First-principles data

When SnHf$_3$ (#139) is calculated with DFT (r2SCAN), the distance to the convex hull is 14 meV atom⁻¹, the E$_{coh}$ is 5.86 eV per atom, the density of states at the Fermi level is 0.56 per eV per atom, the unrenormalized Sommerfeld coefficient γ$_0$ is 5.24 mJ/(mol K²), the density is 12.48 g cm⁻³ and the heat of formation with spin-orbit effects included is -0.275 eV per atom.

We ran DFT (r2SCAN) on CdPdEu (#62) and found that its distance to the convex hull is 0.0 meV atom⁻¹, its E$_{coh}$ is 3.10 eV per atom, its density of states at the Fermi level is 0.59 per eV per atom, its unrenormalized Sommerfeld coefficient γ$_0$ is 4.20 mJ/(mol K²) and its density is 8.79 g cm⁻³.

When Ga$_7$Mg$_{12}$Ca$_2$ (#147) is calculated with DFT (r2SCAN), the distance to the convex hull is 14 meV atom⁻¹, the E$_{coh}$ is 2.35 eV per atom, the density of states at the Fermi level is 0.34 per eV per atom, the unrenormalized Sommerfeld coefficient γ$_0$ is 17.0 mJ/(mol K²) and the density is 3.22 g cm⁻³.

We ran DFT (r2SCAN) on PtVTi$_2$ (#40) and found that its distance to the convex hull is 0.0 meV atom⁻¹, its E$_{coh}$ is 5.57 eV per atom, its density of states at the Fermi level is 0.81 per eV per atom, its unrenormalized Sommerfeld coefficient γ$_0$ is 7.60 mJ/(mol K²), its density is 9.35 g cm⁻³ and its heat of formation with spin-orbit effects included is -0.647 eV per atom.

When Cu$_2$MgCaP$_2$ (#164) is calculated with DFT (r2SCAN), the distance to the convex hull is 31 meV atom⁻¹, the E$_{coh}$ is 3.81 eV per atom, the density of states at the Fermi level is 0.05 per eV per atom, the unrenormalized Sommerfeld coefficient γ$_0$ is 0.72 mJ/(mol K²) and the density is 4.20 g cm⁻³.

When InCe$_3$Li$_3$S$_8$ (#166) is calculated with DFT (r2SCAN), the distance to the convex hull is 72 meV atom⁻¹, the E$_{coh}$ is 4.61 eV per atom, the density of states at the Fermi level is 0.98 per eV per atom, the unrenormalized Sommerfeld coefficient γ$_0$ is 34.6 mJ/(mol K²) and the density is 3.95 g cm⁻³.

When TiRh$_2$Ge (#139) is calculated with DFT (r2SCAN), the distance to the convex hull is 0.0 meV atom⁻¹, the E$_{coh}$ is 5.69 eV per atom, the density of states at the Fermi level is 0.28 per eV per atom, the unrenormalized Sommerfeld coefficient γ$_0$ is 2.64 mJ/(mol K²) and the density is 9.62 g cm⁻³.

We ran DFT (r2SCAN) on Sc8NiZn2 (C2/m) and found that its distance to the convex hull is 64 meV atom⁻¹, its E$_{coh}$ is 3.83 eV per atom, its density of states at the Fermi level is 0.65 per eV per atom, its unrenormalized Sommerfeld coefficient γ$_0$ is 16.8 mJ/(mol K²) and its density is 4.00 g cm⁻³.

We ran DFT (r2SCAN) on Al$_6$Pd$_4$La (#187) and found that its distance to the convex hull is 29 meV atom⁻¹, its E$_{coh}$ is 4.63 eV per atom, its density of states at the Fermi level is 0.38 per eV per atom, its unrenormalized Sommerfeld coefficient γ$_0$ is 9.8 mJ/(mol K²) and its density is 6.42 g cm⁻³.

Experimentally, WN (phase not stated) has a density of 15940 kg/m³. Experimentally, WN (δ, WC-type, P-6m2) has a formation enthalpy of -24.5 kJ/mol (298 K). When WN (Pm-3m) is calculated with DFT (r2SCAN), the distance to the convex hull is 0.0 meV atom⁻¹, the E$_{coh}$ is 6.86 eV per atom, the density of states at the Fermi level is 0.26 per eV per atom, the unrenormalized Sommerfeld coefficient γ$_0$ is 1.22 mJ/(mol K²), the density is 14.29 g cm⁻³ and the heat of formation with spin-orbit effects included is -0.457 eV per atom.

When Pt$_3$Pd$_3$Ti$_2$ (#194) is calculated with DFT (r2SCAN), the distance to the convex hull is 0.0 meV atom⁻¹, the E$_{coh}$ is 5.66 eV per atom, the density of states at the Fermi level is 0.23 per eV per atom, the unrenormalized Sommerfeld coefficient γ$_0$ is 4.40 mJ/(mol K²), the density is 13.94 g cm⁻³ and the heat of formation with spin-orbit effects included is -0.815 eV per atom.

We ran DFT (r2SCAN) on MgGaSb (Pnma) and found that its distance to the convex hull is 184 meV atom⁻¹, its E$_{coh}$ is 2.52 eV per atom, its density of states at the Fermi level is 0.07 per eV per atom, its unrenormalized Sommerfeld coefficient γ$_0$ is 0.51 mJ/(mol K²), its density is 4.87 g cm⁻³ and its heat of formation with spin-orbit effects included is -0.154 eV per atom.

When In$_2$Co$_2$La$_7$ (#65) is calculated with DFT (r2SCAN), the distance to the convex hull is 119 meV atom⁻¹, the E$_{coh}$ is 3.99 eV per atom, the density of states at the Fermi level is 1.01 per eV per atom, the unrenormalized Sommerfeld coefficient γ$_0$ is 26.2 mJ/(mol K²) and the density is 6.37 g cm⁻³.

When SnGa$_2$Sr (#62) is calculated with DFT (r2SCAN), the distance to the convex hull is 68 meV atom⁻¹, the E$_{coh}$ is 3.14 eV per atom, the density of states at the Fermi level is 0.25 per eV per atom, the unrenormalized Sommerfeld coefficient γ$_0$ is 2.36 mJ/(mol K²), the density is 5.65 g cm⁻³ and the heat of formation with spin-orbit effects included is -0.458 eV per atom.

When CuGe (P63/mmc) is calculated with DFT (r2SCAN), the distance to the convex hull is 119 meV atom⁻¹, the E$_{coh}$ is 3.77 eV per atom, the density of states at the Fermi level is 0.32 per eV per atom, the unrenormalized Sommerfeld coefficient γ$_0$ is 1.52 mJ/(mol K²) and the density is 7.41 g cm⁻³.

We ran DFT (r2SCAN) on Ni8Ge (I4/mmm) and found that its distance to the convex hull is 35 meV atom⁻¹, its E$_{coh}$ is 4.64 eV per atom, its density of states at the Fermi level is 0.91 per eV per atom, its unrenormalized Sommerfeld coefficient γ$_0$ is 19.26 mJ/(mol K²) and its density is 9.29 g cm⁻³.

We ran DFT (r2SCAN) on RuNiSc$_4$ (#123) and found that its distance to the convex hull is 37 meV atom⁻¹, its E$_{coh}$ is 4.89 eV per atom, its density of states at the Fermi level is 0.47 per eV per atom, its unrenormalized Sommerfeld coefficient γ$_0$ is 6.72 mJ/(mol K²) and its density is 4.80 g cm⁻³.

We ran r²SCAN+rVV10 on PaLaRb$_2$Se$_4$ (#10) and found that its distance to the convex hull is 29 meV atom⁻¹, its E$_{coh}$ is 4.74 eV per atom, its density of states at the Fermi level is 0.39 per eV per atom, its unrenormalized Sommerfeld coefficient γ$_0$ is 7.36 mJ/(mol K²), its density is 5.49 g cm⁻³ and its heat of formation with spin-orbit effects included is -1.794 eV per atom.

We ran DFT (r2SCAN) on AlWGe (#43) and found that its distance to the convex hull is 40 meV atom⁻¹, its E$_{coh}$ is 5.20 eV per atom, its density of states at the Fermi level is 0.45 per eV per atom, its unrenormalized Sommerfeld coefficient γ$_0$ is 3.18 mJ/(mol K²), its density is 10.52 g cm⁻³ and its heat of formation with spin-orbit effects included is -0.039 eV per atom.

When Pd5In2Al (Pbam) is calculated with DFT (r2SCAN), the distance to the convex hull is 4 meV atom⁻¹, the E$_{coh}$ is 4.28 eV per atom, the density of states at the Fermi level is 0.35 per eV per atom, the unrenormalized Sommerfeld coefficient γ$_0$ is 6.56 mJ/(mol K²) and the density is 10.28 g cm⁻³.

When Al$_3$Ti$_5$Hf (#193) is calculated with DFT (r2SCAN), the distance to the convex hull is 35 meV atom⁻¹, the E$_{coh}$ is 4.84 eV per atom, the density of states at the Fermi level is 1.00 per eV per atom, the unrenormalized Sommerfeld coefficient γ$_0$ is 21.24 mJ/(mol K²), the density is 5.38 g cm⁻³ and the heat of formation with spin-orbit effects included is -0.332 eV per atom.

We ran DFT (r2SCAN) on SrYAg2 (Amm2) and found that its distance to the convex hull is 82 meV atom⁻¹, its E$_{coh}$ is 3.14 eV per atom, its density of states at the Fermi level is 0.60 per eV per atom, its unrenormalized Sommerfeld coefficient γ$_0$ is 5.68 mJ/(mol K²) and its density is 5.93 g cm⁻³.

We ran DFT (r2SCAN) on CoAcGeH (#129) and found that its distance to the convex hull is 34 meV atom⁻¹, its E$_{coh}$ is 4.21 eV per atom, its density of states at the Fermi level is 0.40 per eV per atom, its unrenormalized Sommerfeld coefficient γ$_0$ is 3.80 mJ/(mol K²), its density is 8.26 g cm⁻³ and its heat of formation with spin-orbit effects included is -0.590 eV per atom.

When Al$_2$PtRhFe$_2$Ti$_2$ (#115) is calculated with DFT (r2SCAN), the distance to the convex hull is 16 meV atom⁻¹, the E$_{coh}$ is 5.36 eV per atom, the density of states at the Fermi level is 0.34 per eV per atom, the unrenormalized Sommerfeld coefficient γ$_0$ is 6.40 mJ/(mol K²), the density is 8.61 g cm⁻³ and the heat of formation with spin-orbit effects included is -0.728 eV per atom.